Simulation summary

Task: estimate the r2SCAN+U result for Mn2O(BO3) (P21/c).
Answer: energy above hull 0.0 meV/atom and density 4.25 g/cm³

Q: What does DFT-r2SCAN give for BaAg$_{2}$In$_{2}$ (Pnma)?
A: The volume is 26.8 Å³ per atom.

Task: estimate the r2SCAN+rVV10 result for the cubic Fe(110)/chalcopyrite CuAlTe$_{2}$(110) interface.
Answer: shortest distance across 2.39 Å and interface dipole 0.689 eV

Q: What does DFT-HSE06 give for Ta$_{2}$TeO$_{8}$ (C2/m)?
A: The electronic permittivity is 3.49, the refractive index is 1.87, the birefringence is 0.203, the reflectance below the gap is 0.092 and the electronic polarisability is 17.4 Å³ per formula unit.

Task: estimate the DFT-r2SCAN result for WFeP$_{8}$ (P$\bar{3}$1c).
Answer: permittivity at 633 nm (ε1) 18 and permittivity at 633 nm (ε2) 15

Task: estimate the r2SCAN+rVV10 result for the 3C-Ag(111)/4H SiC(11$\bar{2}$0) interface, lattice match 2.
Answer: shortest distance across 2.25 Å and interface dipole -0.617 eV

Task: estimate the DFT-r2SCAN result for Ca$_{3}$NiGe$_{3}$ (C2/m).
Answer: energy of formation -0.67 eV per atom

Q: What does DFT-r2SCAN give for vanadium at the titanium position (site 1 of 3) in Ti$_{5}$Mo$_{2}$C$_{7}$ (R$\bar{3}$m) (6.67% V doping)?
A: The density of states within about 0.4 eV of the Fermi level is 0.264 states/eV per atom.

Q: What does DFT-r2SCAN give for NdZn$_{3}$ (Pnma)?
A: The elastic constant (C44) is 34.0 GPa, the elastic constant (C55) is 36.0 GPa and the elastic constant (C66) is 45.5 GPa.

Task: estimate the DFT-r2SCAN result for Zr$_{4}$GaC$_{2}$As (P$\bar{6}$m2).
Answer: reflectance (450 nm) 43 %, reflectance (550 nm) 44 %, reflectance (633 nm) 44 % and reflectance (650 nm) 44 %

Q: What does DFT-r2SCAN give for Zr2NiPt (P21/m)?
A: The field gradient Vzz (Ni) is -3.99 ×10²¹ V/m², the field gradient's asymmetry (Ni) is 0.96, the quadrupole coupling size (Ni) is 15.6 MHz and the highest NQR line (Ni) is 8.91 MHz.

Q: What does r2SCAN+rVV10 give for CsRbSiTeS$_{2}$ (C2/m)?
A: The energy above hull is 7 meV/atom, the cohesive energy is 3.68 eV/atom, the density is 3.53 g/cm³ and the formation energy with spin-orbit coupling is -1.160 eV/atom.

Q: What does r2SCAN+rVV10 give for the Y(0001)–VB(101) interface?
A: The work of separation is 3.22 J/m², the work of adhesion (at most twice the metal's surface energy) is 2.42 J/m², the contact angle is 0 degrees and the spacing is 1.94 Å.

Q: What does DFT-r2SCAN give for Ba$_{4}$HfO$_{6}$ (R$\bar{3}$c)?
A: The theoretical least direct gap is 3.52 eV.

Q: What does r2SCAN+rVV10 give for CsKSrI4 (I4mm)?
A: The energy above hull is 100 meV/atom, the cohesive energy is 3.10 eV/atom, the density is 3.48 g/cm³ and the formation energy with spin-orbit coupling is -1.733 eV/atom.

Task: estimate the DFT-HSE06 result for W$_{4}$Nb$_{3}$ (R3m).
Answer: theoretical band gap 0.00 eV

Q: What does DFT-r2SCAN give for LaPdP (P$\bar{6}$m2)?
A: The states at the Fermi level is 0.27 per eV per atom.

Q: What does DFT-r2SCAN give for K$_{2}$PbO$_{3}$ (P6$_{3}$/mcm) (T/K = 600)?
A: The median free path (heat carriers) is 13 nm, the median speed (heat carriers) is 2.6 km/s and the median lifetime (heat carriers) is 4.5 ps.

Task: estimate the DFT-r2SCAN result for Sc5Ag3 (P4/mmm).
Answer: energy of formation -0.19 eV per atom

Task: estimate the DFT-r2SCAN result for InZrN (R$\bar{3}$m).
Answer: net moment 0.00 μB per atom

Task: estimate the r2SCAN+U result for PbCrVO$_{5}$ (C2/c).
Answer: theoretical least direct gap 1.68 eV and theoretical band gap with spin-orbit coupling 1.53 eV

Q: What does DFT-r2SCAN give for Zr$_{3}$Pt$_{3}$ZnIn$_{2}$ (Amm2)?
A: The bulk modulus is 150 GPa.

Task: estimate the DFT-r2SCAN result for TiPdGe (P$\bar{6}$2m).
Answer: colour CIELAB (L*) 76, colour CIELAB (a*) -3, colour CIELAB (b*) 2 and colour CIELAB (C*) 4

Task: estimate the r2SCAN+rVV10 result for Fm-3m ThP(100) on P63mc CdS(10-10) (remark: this method failed a lab check: work of separation).
Answer: work of separation 0.92 J/m²